With Stillinger-Weber (force field), we obtain for CdZn₃Se₂Te₂ (#8) (biaxial ε∥ = +1.2%, (001) plane) an energy relative to the unstrained cell of 2.459 meV/atom and a mean in-plane stress, positive in tension of 1.212 GPa. With DFT (r2SCAN), we obtain for ScV₂Ru₅B₂ (#65) a mean Bader charge (Sc) of 1.58 e, a mean Bader charge (V) of 1.18 e, a mean Bader charge (Ru) of -0.68 e and a mean Bader charge (B) of -0.29 e. With r2SCAN+rVV10, we obtain for CdAs₂ (cadmium diarsenide) (#98) a Debye mean of the sound speeds of 2.12 km/s, a highest sound speed in any direction of 4.14 km/s, a lowest sound speed in any direction of 1.01 km/s, an acoustic impedance of a polycrystal of 21.2 MRayl and a least lattice thermal conductivity at 300 K by Cahill's model of 0.47 W/(m K). With r2SCAN+rVV10, we obtain for n = 2 Ruddlesden–Popper Sr₃Ti₂O₇ an energy of formation of -3.47 eV per atom. With DFT (r2SCAN), we obtain for the (100) Mg₃ZnIn₂ surface (#123) (outermost layer Mg (out of 3 Mg), subsurface 2 In (out of ZnIn₂) and 3 Mg and, on the other side, outermost layer Zn (out of ZnIn₂), subsurface 2 Mg (out of 3 Mg) and ZnIn₂) a mean surface energy of 0.71 J/m² and a mean tensile surface stress averaged over directions of 0.9 N/m. With r2SCAN+rVV10, we obtain for Pnma SrGd2O4(001) on Pca21 HfO2(110) a work of separation of 2.13 J/m², a shortest distance across of 2.01 Å and an interface dipole of -0.460 eV. With DFT (r2SCAN), we obtain for LiH₂PO₄ (lithium dihydrogen phosphate) (#33) a shear modulus of 20.3 GPa, a Young's modulus of 50.8 GPa, a Poisson ratio of 0.25, a density of 2.12 g/cm³, a hydrostatic bulk modulus of 33.7 GPa and a universal anisotropy index of 0.26. Experimentally, LiH2PO4 (Pna21) has a density of 2.03 g/cm³. With DFT (r2SCAN), we obtain for Ca2IrPt3Al4 (P-4m2) an elastic constant (C11) of 170 GPa, an elastic constant (C12) of 88.4 GPa, an elastic constant (C13) of 101 GPa, an elastic constant (C33) of 166 GPa, an elastic constant (C44) of 39.7 GPa and an elastic constant (C66) of 54.1 GPa. Calculations on Ru₂HfAl (#123) with DFT (r2SCAN) yield a calculated band gap with spin-orbit coupling of 0.00 eV. With DFT (r2SCAN), we obtain for the 193Ir Mössbauer spectrum of CoIr₅Ga₆ (#65) a mean isomer shift against Ir metal of -1.03 mm/s. With r2SCAN+rVV10, we obtain for a-Si–Ge–P–O (21.2 at.% Si, 10.2 at.% Ge, 1.7 at.% P and 66.9 at.% O) (remark: a learned potential made the glass; the cells have voids) a mean Born charge (Ge) of 3.20 e, a mean Born charge (O) of -1.60 e, a mean Born charge (P) of 3.43 e and a mean Born charge (Si) of 3.27 e. With BEEF-vdW, we obtain for CaMg₂Cu₂ (#2) a density of states within about 0.4 eV of the Fermi level of 0.481 states/eV per atom.